Simulation summary

| crystal | symmetry | theory | result |
|---|---|---|---|
| hexagonal Sc₃Zn₄SnSi | P-6, no. 174 | WC | cell volume V (Z = 1) 154.2 Å³ |
| PdB | P-1 | r²SCAN | conventional cell volume (Z = 18) 412.2 Å³ |
| SrAg6Au6 | Immm | r²SCAN | cell volume V 504.4 Å³; number of formula units Z 2 |
| rhombohedral W₅Al₂C₃ | R-3m, no. 166 | r²SCAN | conventional cell volume (hexagonal axes) 382.8 Å³; number of formula units Z 3 |
| tetragonal ordered GaP₀.₅As₀.₅ | P-4m2, no. 115 | PET-OMAD-S (machine-learned potential) | volume of the conventional unit cell 170.9 Å³; number of atoms in the cell 8 |
| tetragonal LaRu₂Ge₂ | I4/mmm, no. 139 | GGA-PBE | volume of the conventional unit cell 190.6 Å³; number of atoms in the cell 10 |
| monoclinic Mg₇Al₂₂O₄₀ | Cm, no. 8 | r²SCAN | conventional cell volume (138 atoms) 1292 Å³ |
| monoclinic CrHfSbO₆ | P2₁/c, no. 14 | r²SCAN+U | volume of the unit cell (36 atoms) 401.8 Å³; volume per atom 11.16 Å³ |
| monoclinic Ba₂LaWO₆ | P2₁/c, no. 14 | r²SCAN+U | unit-cell volume 321.2 Å³; number of atoms in the cell 20; volume per atom 16.06 Å³ |
| Sc5In3 | P4/mmm | GGA-PBEsol | unit-cell volume (Z = 1) 177.7 Å³; volume per atom 22.22 Å³ |
| La12MgSi5 | Immm | r²SCAN | cell volume V 1123 Å³; number of atoms in the cell 36 |
| tetragonal SrAgAlGa₅ | P4mm, no. 99 | r²SCAN+SOC | cell volume V 163.5 Å³; number of atoms in the cell 8; volume per atom 20.44 Å³ |